| compound | symmetry | theory | remark | result |
|---|---|---|---|---|
| TaZn5 | Cmmm | r²SCAN | - | interband ε2 (0.5 eV) 21; interband ε2 (0.75 eV) 21; interband ε2 (1 eV) 20; interband ε2 (1.25 eV) 21; interband ε2 (1.5 eV) 22; interband ε2 (2 eV) 21 |
| GaLaRh$_2$Si | I4mm | r²SCAN | metallic, and in good metals electrons carry most of the heat | bulk over shear modulus 1.74; longitudinal sound speed 5.17 km/s; transverse sound speed 2.95 km/s; mean sound speed 3.28 km/s; Debye temperature 371 K; minimum lattice thermal conductivity 0.89 W/(m K) |